Formula  Symmetry  System  Method  Remark  Result
AuBa2Bi2Pd  P-6m2  -  r2SCAN+rVV10  -  density of states at the Fermi level 0.25 per eV per atom
Ba2In2O5  Ima2  interstitial Ba  r2SCAN with HSE06 band edges  further charges may be stable  ε(2+/+) − E_v 2.11 eV; E_c − ε(2+/+) 0.08 eV; ε(+/0) − E_v 2.17 eV; E_c − ε(+/0) 0.02 eV
Al5Li4Mg4NaTe20Zn6  I-4  (101) slab  r2SCAN  may be polar  surface energy 0.5 J/m^2
N3Sr2V  C2/c  T = 600 K  r2SCAN  -  phonon frequency at 50% of cumulative κ_lat (grain size 100 nm) 106 cm-1; phonon frequency at 90% of cumulative κ_lat (grain size 100 nm) 454 cm-1
non-crystalline C0.53B0.28Si0.19 (density 2.455 g/cm³)  -  -  r2SCAN with HSE06's shift  a learned potential made the glass; this method failed a lab check: refractive index  index of refraction at 633 nm 2.922
GdMn2O5  Pbam  at 300 K  r2SCAN+U  -  a-axis lattice thermal conductivity 9.1 W/(m K); lattice contribution to the b-axis thermal conductivity 12 W/(m K); phonon thermal conductivity parallel to c 14 W/(m K)
F9Se2Tl  P-1  -  r2SCAN+rVV10  -  hull distance 0.0 meV atom⁻¹; cohesive energy (E_coh) 3.19 eV per atom; mass density 4.86 g/cm^3; formation energy per atom including spin-orbit coupling -1.858 eV per atom
BaBrSb  P21/m  -  r2SCAN+rVV10  -  calculated band gap 0.0 eV
rhombohedral lanthanum aluminium oxide  R-3c  fluorine–magnesium defect pair (F(O)–Mg(Al))  HSE06  a level of F_O–Mg_Al may be missing  E_bind (isolated defects minus complex) for F(O) (q = +1) + Mg(Al) (q = +1) -> (F(O)-Mg(Al)) (q = +2) 0.21 eV; E_bind (isolated defects minus complex) for F(O) (q = +1) + Mg(Al) (q = 0) -> (F(O)-Mg(Al)) (q = +1) 0.33 eV; E_bind (isolated defects minus complex) for F(O) (q = +1) + Mg(Al) (q = -1) -> (F(O)-Mg(Al)) (q = 0) 0.41 eV
non-crystalline Ge26S17Se57  -  -  r2SCAN+rVV10  a learned potential made the glass; its conductivities tend to be high  Cahill-Pohl minimum thermal conductivity at 300 K 0.26 W/(m K); Cahill–Pohl κ_min in the high-temperature limit 0.26 W/(m K); speed of sound (longitudinal) 2.18 km/s; S-wave velocity 1.19 km/s
CaMn2O4  P-1  -  HSE06  -  calculated lowest direct bandgap 3.61 eV
PdCoO2(01-12) (R-3m)/Sr2Ta2O7(010) (Cmcm)  -  -  r2SCAN+rVV10  this method failed a lab check: work of separation  W_sep 0.79 J/m^2